Pt₃Au (Pm3̄m, no. 221) by LDA → cell volume V 60.94 Å³, number of atoms in the cell 4, volume per atom 15.24 Å³
Ba2Zn (Amm2) by r2SCAN → cell volume V (Z = 2) 280.9 Å³
ordered InP₀.₅As₀.₅ (Pmn2₁, no. 31) by CHGNet 0.3.0+D3(BJ) (machine-learned potential) → cell volume V (8 atoms) 213.9 Å³
NaCuH2Te2 (Pccm) by PBE → cell volume V 304.3 Å³, number of atoms in the cell 12